- KAgTl2O2 in Cm, No. 8: r²SCAN (remark: doubtful: two programs disagree under PBEsol) lattice constant a 12.94 Å
- Hf4ZnGaN2 in P-6m2, No. 187, uniaxial [11-20] strain of +2%: r²SCAN lattice constant a 3.219 Å, lattice constant c 13.67 Å, density 11.75 g/cm³, mean distance to the nearest neighbour 2.382 Å, shortest distance from N to its first shell of neighbours 2.212 Å, longest distance from N to its first shell of neighbours 2.255 Å
- Hf4MnFe3 in P4/mmm, No. 123, at a pressure of 4 GPa: r²SCAN lattice constant a 3.103 Å, lattice constant c 12.46 Å, density 12.96 g/cm³, mean distance to the nearest neighbour 2.680 Å, shortest distance from Hf to its first shell of neighbours 2.668 Å, longest distance from Hf to its first shell of neighbours 2.713 Å
- ZrRuCoSi2 in I-4m2, No. 119: r²SCAN lattice constant a 3.884 Å, lattice constant c 9.581 Å, density 7.065 g/cm³, mean distance to the nearest neighbour 2.430 Å
- Cr2MoSe4Te2 in P3m1, No. 156: r2SCAN+rVV10 (remark: not the ground state; doubtful) lattice constant a 3.316 Å, lattice constant c 20.51 Å, density 6.556 g/cm³, mean distance to the nearest neighbour 2.527 Å, shortest distance from Se to its first shell of neighbours 2.445 Å, longest distance from Se to its first shell of neighbours 2.446 Å
- CS2 in R-3c: r2SCAN+D3(BJ) lattice constant a 11.98 Å, lattice constant c 15.16 Å, density 1.609 g/cm³, mean distance to the nearest neighbour 1.551 Å, shortest distance from S to its first shell of neighbours 1.550 Å, longest distance from S to its first shell of neighbours 1.552 Å [experiment: CS2 (Cmce): density 1.554 g/cm³]
- CO2 in Pbcn, at 2 GPa: HSE06+D3 lattice constant a 4.590 Å, lattice constant b 6.062 Å, lattice constant c 5.634 Å, density 1.865 g/cm³, mean distance to the nearest neighbour 1.161 Å, shortest distance from O to its first shell of neighbours 1.161 Å [experiment: CO2 (solid, Pa-3) at ambient pressure: density 1.563 g/cm³ (dry ice)]
- MnPt7 in Cmmm, No. 65, under biaxial strain of -1.5% in the (001) plane: GGA-PBEsol lattice constant a 5.397 Å, lattice constant b 10.91 Å, lattice constant c 3.968 Å, density 20.19 g/cm³, mean distance to the nearest neighbour 2.674 Å, shortest distance from Pt to its first shell of neighbours 2.652 Å
- MgHfRh4Zn2 in P4/mmm, No. 123: r²SCAN lattice constant a 4.343 Å, lattice constant c 6.153 Å, density 10.66 g/cm³, mean distance to the nearest neighbour 2.654 Å
- Si6CSn4Ge in P1, No. 1, under biaxial strain of -1% in the (010) plane: r²SCAN lattice constant a 5.578 Å, lattice constant b 6.903 Å, lattice constant c 7.939 Å, density 4.548 g/cm³, mean distance to the nearest neighbour 2.269 Å, shortest distance from Sn to its first shell of neighbours 2.514 Å
- MoSiO2 in P3m1, No. 156: r2SCAN+rVV10 lattice constant a 2.741 Å, lattice constant c 7.043 Å, density 5.655 g/cm³, mean distance to the nearest neighbour 1.888 Å, shortest distance from Si to its first shell of neighbours 1.720 Å, longest distance from Si to its first shell of neighbours 1.720 Å
- LiVOsSi in F-43m: r²SCAN lattice constant a 5.852 Å, density 9.155 g/cm³, mean distance to the nearest neighbour 2.534 Å